First-principles data

At the HSE06 level, AlGaAg₂O₄ (space group P3̄m1) shows a calculated least direct gap of 3.84 eV and a calculated band gap with spin-orbit coupling of 2.44 eV.